Simulation summary

According to r²SCAN with HSE06 band edges, Li at the Ca position (Li_{Ca}) in inverse perovskite Ca3SnO (at the allowed chemical potentials that minimize its formation energy) has a formation energy with Fermi level in mid gap of 0.08 eV.
According to r2SCAN, IrWO4 (I41md) has a lowest optical phonon at the zone centre (negative if imaginary) of 135.9 cm⁻¹.
At the PBE level, alpha-elemental bismuth shows an isotropic shear modulus of 12.9 GPa, an isotropic Young's modulus of 33.7 GPa, an isotropic Poisson's ratio of 0.306, an elastic constant C11 of 67.3 GPa, an elastic constant C12 of 22.8 GPa and an elastic constant C13 of 19.6 GPa. As measured, it has a shear modulus of 12 GPa (static), a Young's modulus of 31.9 GPa (isotropic), a Poisson's ratio of 0.33 (isotropic), a C11 of 63.7 GPa (trigonal, single crystal, 298 K, adiabatic), a C12 of 24.9 GPa (single crystal, 295 K) and a C13 of 24.7 GPa (single crystal, 295 K).
According to r²SCAN+rVV10 with HSE06 band edges, interstitial Li (Li_{i}) in Au2(SeO3)2(SeO4) (Cmc21) (Δμ from equilibrium with the host's decomposition products) (remark: further charges may be stable) has a formation energy with Fermi level at valence band top (charge +1) of -1.24 eV.
At the r2SCAN level, HgGa4As4S (R3m) shows a formation energy of -0.42 eV per atom.
At the r2SCAN level, Si(111) with a Zr5Si3 overlayer, with Au segregated at the interface shows an interface energy of 0.79 J/m².
At the r2SCAN level, FeNi9Ga2 (P4/mmm) shows a unscreened plasma energy of free electrons of 4.18 eV, a least unscreened plasma energy over polarisations of 3.88 eV, a lowest plasmon of 13.15 eV, a plasmonic quality −ε1/ε2 at 633 nm of 0.50, a sunlight absorbed by an opaque piece of 31 % and a daylight through a 10 nm film of 18 %.
According to r2SCAN, SrCo2GaN (Cmcm) has a quadrupole coupling size (Co) of 46.3 MHz, a highest NQR line (Co) of 9.49 MHz, a field gradient Vzz (Ga) of 8.58 ×10²¹ V/m², a field gradient's asymmetry (Ga) of 0.10, a quadrupole coupling size (Ga) of 35.5 MHz and a highest NQR line (Ga) of 17.8 MHz.
At the HSE06 level, Ga(PHS3)(SH) (P1) shows a calculated band gap of 3.41 eV.
At the rSCAN level, TaTi2W3C3 (P3m1) shows a formation energy of -0.48 eV per atom.
At the r2SCAN level, Sr2RhSn2 (C2/m) shows a unscreened plasma energy of free electrons of 2.66 eV, a least unscreened plasma energy over polarisations of 1.60 eV, a lowest plasmon of 11.55 eV, a sunlight absorbed by an opaque piece of 50 %, a daylight through a 10 nm film of 35 % and a width of hyperbolic range of 0.00 eV.
At the r2SCAN level, Ba3Au2Sn4 (C2/m) shows a states at the Fermi level of 0.51 per eV per atom.
According to r²SCAN + spin-orbit coupling, electrons in CuBS2 (I-42d) has a highest power factor over relaxation time (with a coefficient of at least 100 microvolt per K, 300 K) of 3.0 ×10¹⁰ W/(m K² s) and a highest power factor over relaxation time (with a coefficient of at least 100 microvolt per K, 600 K) of 34 ×10¹⁰ W/(m K² s).
At the PBEsol level, wolframite-type nickel(II) molybdate (under uniaxial strain of +0.8% in the [010] direction) shows a magnetic moment of 0.33 μB per atom.
According to r²SCAN + spin-orbit coupling, K2Tc3S6 (C2/c) has a valence spin splitting of 0.00 meV, a valence spin splitting coefficient α of 0.00 eV Å, a conduction spin splitting of 0.00 meV and a conduction spin splitting coefficient α of 0.00 eV Å.
According to PBEsol+DMFT at 600 K, CaPd3O4 (Pm-3n) has a magnetic ions' share of the states at the poorer edge of the gap by DMFT, taken as 0 if there is no gap or a wide band sets it of 0.00 %.
At the r²SCAN+D3(BJ)-ATM level, BaCaHf2O6 (Imm2) shows an electron effective mass of 0.85 electron masses.
At the an optimally tuned hybrid (PBE-based) level, ScTaO4 (scandium orthotantalate) (P21/c) shows a tuned share of exact exchange at short range of 25.6 % and a spread of the Wannier function that it's tuned on of 1.10 Å².
At the r²SCAN+rVV10 level, C6H12CuN4OS2 (Cc) shows a formation energy of -0.16 eV per atom.
At the r2SCAN level, FrOsF6 (R-3m) shows a formation energy of -2.41 eV per atom.
At the optB86b-vdW level, LaOs2 (P63/mmc) shows a magnetic moment of 0.00 μB per atom.
At the r²SCAN+rVV10 with HSE06 band edges level, palmierite-type Sr3V2O8(01-15) with an orthorhombic YSi(111) overlayer (remark: this method failed a lab check: a barrier's change between two metals on one substrate) shows an electron barrier of 0.520 eV and a hole barrier of 4.71 eV.
According to r2SCAN, BaCaRu2O8 (R-3) has an electron effective mass of 6.60 electron masses.
According to HSE06, Ta3N2 (R-3c) has a calculated band gap of 0.00 eV.